C on Si's site next to C on Si's site in β-Si3N4 (P63/m) was studied in HSE06, where its net spin moment at charge +1 equals 1 μB, its net spin moment at charge 0 equals 0 μB and its net spin moment at charge -2 equals 0 μB.

Within HSE06, the F_O-N_O complex in anatase (TiO2) is found to have a net spin moment at charge 0 of 0 μB.

The C_O-V_O complex in bixbyite In2O3 was studied in HSE06 (remark: C_O–v_O(+8) may not be converged; the host may rearrange around C_O–v_O(+8)), where its net spin moment at charge +8 equals 0 μB.

Within HSE06, the Ga_Sn-Ta_Sn complex in rutile SnO2 (P42/mnm, #136) is found to have a net spin moment at charge +1 of 1 μB and a net spin moment at charge 0 of 0 μB.

Within HSE06, the Mg_Hf-W_Hf complex in monoclinic HfO2 (P21/c, #14) (remark: the host may rearrange around Mg_Hf–W_Hf(+2)) is found to have a net spin moment at charge +2 of 0 μB.

Within HSE06, the V_O-H_i complex in cubic Y2O3 (remark: the atom fills the vacancy) is found to have a net spin moment at charge +1 of 0 μB.